First-principles data

Crystal, Symmetry, Method, Result
rhombohedral Sc2MgZn16, "R3m, #160", DFT-r2SCAN, scandium 3d density of states at the Fermi energy per eV per scandium atom 0.90; zinc 3d density of states at the Fermi energy per eV per zinc atom 0.006
orthorhombic CaMg5, "Cmmm, #65", DFT-r2SCAN, calcium 3d density of states at the Fermi energy per eV per calcium atom 1.04
orthorhombic Sc2Nb3Ge4, "Pnma, #62", DFT-r2SCAN, scandium 3d density of states at the Fermi energy per eV per scandium atom 0.30; niobium 4d density of states at the Fermi energy per eV per niobium atom 0.61; germanium 4s density of states at the Fermi energy per eV per germanium atom 0.005; germanium 4p density of states at the Fermi energy per eV per germanium atom 0.098
tetragonal YScMn2Si2, "P4mm, #99", DFT-r2SCAN, yttrium 4d density of states at the Fermi energy per eV per yttrium atom 0.57; scandium 3d density of states at the Fermi energy per eV per scandium atom 0.67; manganese 3d density of states at the Fermi energy per eV per manganese atom 0.69; silicon 3p density of states at the Fermi energy per eV per silicon atom 0.13
rhombohedral Y3S2, "R-3m, #166", DFT-r2SCAN, yttrium 4d density of states at the Fermi energy per eV per yttrium atom 0.49; sulfur 3p density of states at the Fermi energy per eV per sulfur atom 0.046
TaNb3Mo, P-1, DFT-r2SCAN, tantalum 5d density of states at the Fermi energy per eV per tantalum atom 1.02; niobium 4d density of states at the Fermi energy per eV per niobium atom 1.04; molybdenum 4d density of states at the Fermi energy per eV per molybdenum atom 0.62
C36 ScFe2, P63/mmc, DFT-r2SCAN, scandium 3d density of states at the Fermi energy per eV per scandium atom 0.48; iron 3d density of states at the Fermi energy per eV per iron atom 0.48
cubic YScAgAl, "F-43m, #216", DFT-r2SCAN, yttrium 4d density of states at the Fermi energy per eV per yttrium atom 0.79; scandium 3d density of states at the Fermi energy per eV per scandium atom 1.06; silver 4d density of states at the Fermi energy per eV per silver atom 0.080; aluminum 3p density of states at the Fermi energy per eV per aluminum atom 0.18
V3AsN, Cmcm, DFT-r2SCAN, vanadium 3d density of states at the Fermi energy per eV per vanadium atom 0.91; arsenic 4s density of states at the Fermi energy per eV per arsenic atom 0.008; arsenic 4p density of states at the Fermi energy per eV per arsenic atom 0.098; nitrogen 2p density of states at the Fermi energy per eV per nitrogen atom 0.061
CrMnNi4Sn2, R-3m, DFT-r2SCAN, chromium 3d density of states at the Fermi energy per eV per chromium atom 0.68; manganese 3d density of states at the Fermi energy per eV per manganese atom 0.28; nickel 3d density of states at the Fermi energy per eV per nickel atom 0.59; tin 5s density of states at the Fermi energy per eV per tin atom 0.044; tin 5p density of states at the Fermi energy per eV per tin atom 0.33
Y2Sc4C3Bi3, C2/c, DFT-r2SCAN, yttrium 4d density of states at the Fermi energy per eV per yttrium atom 0.53; scandium 3d density of states at the Fermi energy per eV per scandium atom 0.43; carbon 2p density of states at the Fermi energy per eV per carbon atom 0.018; bismuth 6s density of states at the Fermi energy per eV per bismuth atom 0.015; bismuth 6p density of states at the Fermi energy per eV per bismuth atom 0.23
cubic InBi, "Fm-3m, #225", r2SCAN+rVV10, indium 5s density of states at the Fermi energy per eV per indium atom 0.11; indium 5p density of states at the Fermi energy per eV per indium atom 0.28; bismuth 6s density of states at the Fermi energy per eV per bismuth atom 0.029; bismuth 6p density of states at the Fermi energy per eV per bismuth atom 0.79